Calculated properties

[r2SCAN+rVV10 with HSE06 band edges] CaO₂(001)/CaSe(100) interface: valence band offset (CaO₂ relative to CaSe) = -2.09 eV, conduction band offset (CaO₂ relative to CaSe) = 0.170 eV
[r2SCAN+rVV10] InP(100)/MgSiAs₂(001) interface, fit 2 (remark: not checked against measurements): valence band offset (InP relative to MgSiAs₂) = -0.07 eV, conduction band offset (InP relative to MgSiAs₂) = -0.47 eV
[r2SCAN+rVV10 with HSE06 band edges] LaScO₃(001)/CsS(011) interface: valence band offset (LaScO₃ relative to CsS) = -1.93 eV, conduction band offset (LaScO₃ relative to CsS) = 1.21 eV
[r2SCAN+rVV10 with HSE06 band edges] Cu₃VS₄(110)/cubic LaAlO₃(110) interface: valence band offset (Cu₃VS₄ relative to LaAlO₃) = 1.73 eV, conduction band offset (Cu₃VS₄ relative to LaAlO₃) = -1.13 eV
[r2SCAN+rVV10 with HSE06 band edges] monoclinic Al₂O₃(100)/HgCdTe₂(001) [zincblende (100)] interface: valence band offset (Al₂O₃ relative to HgCdTe₂) = -3.01 eV, conduction band offset (Al₂O₃ relative to HgCdTe₂) = 3.20 eV
[r2SCAN+rVV10 with HSE06 band edges] CaF₂(111)/Ta₂O₅(110) interface: valence band offset (CaF₂ relative to Ta₂O₅) = -2.95 eV, conduction band offset (CaF₂ relative to Ta₂O₅) = 1.85 eV
[r2SCAN+rVV10 with HSE06 band edges] Fm-3m SrCl2(111) on Pna21 LiB3O5(210): valence band offset (SrCl₂ relative to LiB₃O₅) = 1.13 eV, conduction band offset (SrCl₂ relative to LiB₃O₅) = -0.65 eV
[r2SCAN+rVV10 with HSE06 band edges] KMgF₃(100)/FeP₂(101) interface: valence band offset (KMgF₃ relative to FeP₂) = -4.28 eV, conduction band offset (KMgF₃ relative to FeP₂) = 3.90 eV
[r2SCAN+rVV10 with HSE06 band edges] CoSb₃(110)/cubic GaN(110) interface: valence band offset (CoSb₃ relative to GaN) = 1.93 eV
[r2SCAN+rVV10 with HSE06 band edges] ZnGeAs₂(110)/AlInAs₂(112) [zincblende (110)] interface, fit 2 (remark: not checked against measurements): valence band offset (ZnGeAs₂ relative to AlInAs₂) = 0.30 eV, conduction band offset (ZnGeAs₂ relative to AlInAs₂) = -0.08 eV
[r2SCAN+rVV10 with HSE06 band edges] P(010)/NaF(100) interface: valence band offset (P relative to NaF) = 3.90 eV, conduction band offset (P relative to NaF) = -4.54 eV
[r2SCAN+rVV10 with HSE06 band edges] ZnSnF₆(011̄2)/hexagonal GaN(112̄0) interface: valence band offset (ZnSnF₆ relative to GaN) = -2.51 eV, conduction band offset (ZnSnF₆ relative to GaN) = 0.619 eV
[r2SCAN+rVV10 with HSE06 band edges] AgBr(100)/TiO₂(100) (P4₂/mnm) interface: valence band offset (AgBr relative to TiO₂) = 2.32 eV, conduction band offset (AgBr relative to TiO₂) = 0.888 eV
[r2SCAN+rVV10 with HSE06 band edges] Si₃Ge(112) [diamond structure (110)]/Mg₂Si(110) interface: valence band offset (Si₃Ge relative to Mg₂Si) = 0.05 eV, conduction band offset (Si₃Ge relative to Mg₂Si) = 0.34 eV
[r2SCAN+rVV10 with HSE06 band edges] KTaO₃(110)/KNbO₃(010) interface: valence band offset (KTaO₃ relative to KNbO₃) = 0.0601 eV, conduction band offset (KTaO₃ relative to KNbO₃) = 0.199 eV
[r2SCAN+rVV10 with HSE06 band edges] hexagonal ZnS(101̄0) [4H polytype]/Ag₃PS₄(010) interface: valence band offset (ZnS relative to Ag₃PS₄) = -0.482 eV, conduction band offset (ZnS relative to Ag₃PS₄) = 0.663 eV
[r2SCAN+rVV10 with HSE06 band edges] CaI₂(0001)/AlSb(111)B interface: valence band offset (CaI₂ relative to AlSb) = -1.33 eV, conduction band offset (CaI₂ relative to AlSb) = 1.40 eV
[r2SCAN+rVV10 with HSE06 band edges] RuSb₂(110)/Si(110) interface: valence band offset (RuSb₂ relative to Si) = -0.157 eV, conduction band offset (RuSb₂ relative to Si) = -0.751 eV
[r2SCAN+rVV10 with HSE06 band edges] Ba₅Ta₄O₁₅(0001)/Rb₂Se(111) interface: valence band offset (Ba₅Ta₄O₁₅ relative to Rb₂Se) = -2.07 eV, conduction band offset (Ba₅Ta₄O₁₅ relative to Rb₂Se) = -0.36 eV
[r2SCAN+rVV10 with dielectric-dependent hybrid r2SCAN band edges] InSb(110)/ZnSnSb₂(110) interface (remark: not checked against measurements): valence band offset (InSb relative to ZnSnSb₂) = -0.04 eV, conduction band offset (InSb relative to ZnSnSb₂) = -0.29 eV
[r2SCAN+rVV10 with HSE06 band edges] NdS₂(100)/CrN(100) interface (remark: 4f levels left out): valence band offset (NdS₂ relative to CrN) = -0.74 eV, conduction band offset (NdS₂ relative to CrN) = -1.34 eV
[r2SCAN+rVV10 with HSE06 band edges] InPO₄(010)/Ag₃PS₄(110) interface: valence band offset (InPO₄ relative to Ag₃PS₄) = -4.18 eV, conduction band offset (InPO₄ relative to Ag₃PS₄) = -1.95 eV
[r2SCAN+rVV10 with HSE06 band edges] Li₂O(111)/SrCu₂O₂(100) interface: valence band offset (Li₂O relative to SrCu₂O₂) = -0.869 eV, conduction band offset (Li₂O relative to SrCu₂O₂) = 2.70 eV
[r2SCAN+rVV10 with HSE06 band edges] Ba₂ZrO₄(001)/MgO(100) interface: valence band offset (Ba₂ZrO₄ relative to MgO) = -0.113 eV
[r2SCAN+rVV10 with HSE06 band edges] t-ZrO₂(001)/Sc₂O₃(100) interface: valence band offset (ZrO₂ relative to Sc₂O₃) = -0.58 eV, conduction band offset (ZrO₂ relative to Sc₂O₃) = -0.57 eV
[r2SCAN+rVV10 with HSE06 band edges] BaSnO₃(100)/Mg₃NF₃(100) interface: valence band offset (BaSnO₃ relative to Mg₃NF₃) = -0.262 eV, conduction band offset (BaSnO₃ relative to Mg₃NF₃) = -3.16 eV
[r2SCAN+rVV10 with HSE06 band edges] hexagonal BN(0001)/ZnSiO₃(110) interface: valence band offset (BN relative to ZnSiO₃) = 2.96 eV, conduction band offset (BN relative to ZnSiO₃) = 2.93 eV
[r2SCAN+rVV10 with HSE06 band edges] cubic ZrO₂(110)/RhF₃(101̄4) interface: valence band offset (ZrO₂ relative to RhF₃) = -0.162 eV, conduction band offset (ZrO₂ relative to RhF₃) = 1.63 eV
[r2SCAN+rVV10 with HSE06 band edges] GeSb₂Te₄(0001)/hexagonal MoS₂(0001) interface: valence band offset (GeSb₂Te₄ relative to MoS₂) = 1.00 eV
[r2SCAN+rVV10 with HSE06 band edges] ZnAl₂Te₄(100)/InP(100) interface: valence band offset (ZnAl₂Te₄ relative to InP) = -0.237 eV, conduction band offset (ZnAl₂Te₄ relative to InP) = 0.577 eV
[r2SCAN+rVV10 with HSE06 band edges] BeSe(110)/InGaN₂(010) [wurtzite (10-10)] interface: valence band offset (BeSe relative to InGaN₂) = 0.434 eV, conduction band offset (BeSe relative to InGaN₂) = 2.17 eV
[r2SCAN+rVV10 with HSE06 band edges] Fd-3m Si(111) on P63/mmc MoSe2(0001): valence band offset (Si relative to MoSe₂) = 0.27 eV, conduction band offset (Si relative to MoSe₂) = -0.02 eV